Calculated properties

According to DFT-r2SCAN, SrCr6S8 (R-3, no. 148) has an average Bader volume per Sr atom of 19.4 Å^3, an average Bader volume per Cr atom of 10.7 Å^3 and an average Bader volume per S atom of 25.0 Å^3.

At the DFT-r2SCAN level, HfTiZn6 (P4/mmm, no. 123) shows an average Bader volume per Hf atom of 14.8 Å^3, an average Bader volume per Ti atom of 11.2 Å^3 and an average Bader volume per Zn atom of 16.1 Å^3.

At the DFT-r2SCAN level, BaCu6P4 (I4/mmm) shows an average Bader volume per Ba atom of 25.2 Å^3, an average Bader volume per Cu atom of 12.3 Å^3 and an average Bader volume per P atom of 19.7 Å^3.

According to DFT-r2SCAN, Na2CeTiS4 (P2/m, no. 10) has an average Bader volume per Na atom of 9.3 Å^3, an average Bader volume per Ce atom of 19.3 Å^3, an average Bader volume per Ti atom of 10.8 Å^3 and an average Bader volume per S atom of 31.4 Å^3.

According to DFT-r2SCAN, Sr2Pd3AuSn4 (P-4m2, no. 115) has an average Bader volume per Sr atom of 19.8 Å^3, an average Bader volume per Pd atom of 24.4 Å^3, an average Bader volume per Au atom of 26.4 Å^3 and an average Bader volume per Sn atom of 24.3 Å^3.

According to r2SCAN+rVV10, C15H15N3S (P-1, no. 2) has an average Bader volume per C atom of 10.6 Å^3, an average Bader volume per H atom of 5.9 Å^3, an average Bader volume per N atom of 12.7 Å^3 and an average Bader volume per S atom of 30.0 Å^3.

At the DFT-r2SCAN level, Ni6Zn5Sn (Cmmm) shows an average Bader volume per Ni atom of 12.3 Å^3, an average Bader volume per Zn atom of 11.4 Å^3 and an average Bader volume per Sn atom of 15.9 Å^3.

At the DFT-r2SCAN level, Tutton salt Rb2Mg(SO4)2·6H2O shows an average Bader volume per Rb atom of 27.2 Å^3, an average Bader volume per Mg atom of 4.6 Å^3, an average Bader volume per H atom of 1.7 Å^3, an average Bader volume per S atom of 3.6 Å^3 and an average Bader volume per O atom of 17.9 Å^3.